Computed values

## YCu5 on Ge(110)
r2SCAN with HSE06 band edges results
remark: this method failed its lab check
Schottky barrier height for electrons: 0.38 eV
Schottky barrier height for holes: 0.27 eV

## Fm-3m ScSe(100) on Cmc21 Bi2GeO5(110), fit 2
r2SCAN+rVV10 with HSE06 band edges results
remark: this method failed a lab check: a barrier's change between two metals on one substrate
Schottky barrier height for electrons: -0.00456 eV
Schottky barrier height for holes: 3.54 eV

## orthorhombic ScAlO3(110) with a TiSi2(010) [Fddd] overlayer
r2SCAN+rVV10 with HSE06 band edges results
remark: this method failed a lab check: a barrier's change between two metals on one substrate
Schottky barrier height for electrons: 3.14 eV
Schottky barrier height for holes: 3.39 eV

## P63/mmc Co(0001) on P-3c1 Mg4Ta2O9(0001)
r2SCAN+rVV10 with HSE06 band edges results
remark: this method failed a lab check: a barrier's change between two metals on one substrate
Schottky barrier height for electrons: 3.13 eV
Schottky barrier height for holes: 2.75 eV

## orthorhombic Ge2ON2(100) with a 413 MAX phase AlTi4N3(0001) overlayer
r2SCAN+rVV10 with HSE06 band edges results
remark: this method failed a lab check: a barrier's change between two metals on one substrate
Schottky barrier height for electrons: 1.34 eV
Schottky barrier height for holes: 3.12 eV

## Hf0.6Al0.4O1.8/GaSb heterojunction
r2SCAN with hybrid band edges results
remark: a learned potential made the glass; this method failed its lab check
electron tunneling barrier: 2.454 eV
hole tunneling barrier: 3.611 eV

## rhombohedral InSe(0001) with an orthorhombic Cu3Ge(100) overlayer
r2SCAN+rVV10 with HSE06 band edges results
remark: this method failed a lab check: a barrier's change between two metals on one substrate
Schottky barrier height for electrons: -0.05 eV
Schottky barrier height for holes: 1.18 eV

## Cu in contact with InP(110)
r2SCAN with HSE06 band edges results
remark: this method failed a lab check: a barrier's change between two contacts on one III–V crystal; this method failed a lab check: a barrier's change between two nitrides or other such compounds on Si or Ge
Schottky barrier height for electrons: 0.262 eV
Schottky barrier height for holes: 1.07 eV
experiment: Cu on InP: Schottky barrier for electrons = 0.44 eV (300 K, n-type), Schottky barrier for holes = 0.85 eV ((110) face, 300 K, p-type, chemically etched surface, I-V)

## Ru(0001)/KCl(110)
r2SCAN+rVV10 with HSE06 band edges results
Schottky barrier height for electrons: 2.56 eV

## 1L ZrSe3/Ca2N
r2SCAN+rVV10 with HSE06 band edges results
remark: the sheet didn't stay whole; this method failed a lab check: a barrier's change between two contacts, against spectra
Schottky barrier height for electrons: 0.205 eV
Schottky barrier height for holes: 1.02 eV

## cubic RuSi(110) with a face-centered cubic Pd(110) overlayer
r2SCAN+rVV10 with HSE06 band edges results
remark: this method failed a lab check: a barrier's change between two metals on one substrate
Schottky barrier height for electrons: 0.40 eV
Schottky barrier height for holes: 0.30 eV

## chalcopyrite MgGeAs2(001) with a cubic LaPd3(100) overlayer
r2SCAN+rVV10 with HSE06 band edges results
remark: this method failed a lab check: a barrier's change between two metals on one substrate
Schottky barrier height for electrons: 1.00 eV
Schottky barrier height for holes: 0.51 eV